DFT results

According to DFT (r2SCAN), GaZn2Hf2 (space group Cmmm) has a Zn quadrupolar coupling constant C_Q (absolute value) of 9.61 MHz, a highest nuclear quadrupole resonance frequency of zinc of 2.55 MHz, a main component V_zz of the EFG tensor at Ga of -6.06 ×10²¹ V/m², an asymmetry parameter of the electric field gradient at Ga of 0.99, a Ga quadrupolar coupling constant C_Q (absolute value) of 25.0 MHz and a highest nuclear quadrupole resonance frequency of gallium of 14.4 MHz.

At the r2SCAN+U level, CoBiSeO6 (space group P-31c) shows an O quadrupolar coupling constant C_Q (absolute value) of 8.10 MHz and a highest nuclear quadrupole resonance frequency of oxygen of 2.14 MHz.

According to r2SCAN+rVV10, ZrSc3Na3Te8 (space group R-3m) has a Sc quadrupolar coupling constant C_Q (absolute value) of 3.70 MHz, a highest nuclear quadrupole resonance frequency of scandium of 0.777 MHz, a main component V_zz of the EFG tensor at Zr of -1.31 ×10²¹ V/m², an asymmetry parameter of the electric field gradient at Zr of 0.00, a Zr quadrupolar coupling constant C_Q (absolute value) of 5.57 MHz and a highest nuclear quadrupole resonance frequency of zirconium of 1.67 MHz.

At the DFT (r2SCAN) level, IrNiGe (space group Pnma) shows a Ge quadrupolar coupling constant C_Q (absolute value) of 42.2 MHz and a highest nuclear quadrupole resonance frequency of germanium of 7.04 MHz.

At the DFT (r2SCAN) level, Ga3Ti5Zr (space group P6_3/mcm) shows a Ga quadrupolar coupling constant C_Q (absolute value) of 12.6 MHz and a highest nuclear quadrupole resonance frequency of gallium of 7.14 MHz.

According to r2SCAN+U, β-CuNa2P2O7 has a Cu quadrupolar coupling constant C_Q (absolute value) of 55.6 MHz, a highest nuclear quadrupole resonance frequency of copper of 27.9 MHz, a main component V_zz of the EFG tensor at P of 5.25 ×10²¹ V/m² and an asymmetry parameter of the electric field gradient at P of 0.61.

At the DFT (r2SCAN) level, InNi2Mg2 (space group C2/c) shows a Ni quadrupolar coupling constant C_Q (absolute value) of 4.95 MHz, a highest nuclear quadrupole resonance frequency of nickel of 2.58 MHz, a main component V_zz of the EFG tensor at In of -14.9 ×10²¹ V/m², an asymmetry parameter of the electric field gradient at In of 0.24, an In quadrupolar coupling constant C_Q (absolute value) of 279 MHz and a highest nuclear quadrupole resonance frequency of indium of 46.2 MHz.

At the DFT (r2SCAN) level, Ti2TaPd8 (space group C2/m) shows a Ta quadrupolar coupling constant C_Q (absolute value) of 558 MHz and a highest nuclear quadrupole resonance frequency of tantalum of 111 MHz.

According to DFT (r2SCAN), Al4ZnPt3La2 (space group P-4m2) has a Zn quadrupolar coupling constant C_Q (absolute value) of 8.97 MHz and a highest nuclear quadrupole resonance frequency of zinc of 2.69 MHz.

At the DFT (r2SCAN) level, In2MgLa3 (space group P4/mmm) shows an In quadrupolar coupling constant C_Q (absolute value) of 112 MHz and a highest nuclear quadrupole resonance frequency of indium of 18.6 MHz.

According to r2SCAN+U, Sr2YCo2GaO7 (space group Ima2) has a Ga quadrupolar coupling constant C_Q (absolute value) of 33.7 MHz and a highest nuclear quadrupole resonance frequency of gallium of 16.9 MHz.

According to r2SCAN+rVV10, Ba2GeO2Te2 (space group P2_1/m) has an O quadrupolar coupling constant C_Q (absolute value) of 4.56 MHz and a highest nuclear quadrupole resonance frequency of oxygen of 1.37 MHz.

At the DFT (r2SCAN) level, Ca2InGaF8 (space group P2/m) shows an In quadrupolar coupling constant C_Q (absolute value) of 160 MHz, a highest nuclear quadrupole resonance frequency of indium of 25.8 MHz, a main component V_zz of the EFG tensor at Ga of 3.92 ×10²¹ V/m², an asymmetry parameter of the electric field gradient at Ga of 0.16, a Ga quadrupolar coupling constant C_Q (absolute value) of 16.2 MHz and a highest nuclear quadrupole resonance frequency of gallium of 8.15 MHz.

According to r2SCAN+rVV10, PtNi2Cs2Se4 (space group Fmmm) has a Ni quadrupolar coupling constant C_Q (absolute value) of 50.9 MHz, a highest nuclear quadrupole resonance frequency of nickel of 25.9 MHz, a main component V_zz of the EFG tensor at Se of 7.12 ×10²¹ V/m² and an asymmetry parameter of the electric field gradient at Se of 0.44.

At the DFT (r2SCAN) level, MgSr2N2 (space group Ibam) shows a Mg quadrupolar coupling constant C_Q (absolute value) of 5.83 MHz, a highest nuclear quadrupole resonance frequency of magnesium of 1.60 MHz, a main component V_zz of the EFG tensor at N of -1.94 ×10²¹ V/m², an asymmetry parameter of the electric field gradient at N of 0.28, a N quadrupolar coupling constant C_Q (absolute value) of 0.961 MHz and a highest nuclear quadrupole resonance frequency of nitrogen of 0.789 MHz.

According to r2SCAN+U, AlCrAsO6 (space group P-31c) has a Cr quadrupolar coupling constant C_Q (absolute value) of 9.83 MHz, a highest nuclear quadrupole resonance frequency of chromium of 4.91 MHz, a main component V_zz of the EFG tensor at As of 1.04 ×10²¹ V/m², an asymmetry parameter of the electric field gradient at As of 0.00, an As quadrupolar coupling constant C_Q (absolute value) of 7.83 MHz and a highest nuclear quadrupole resonance frequency of arsenic of 3.92 MHz.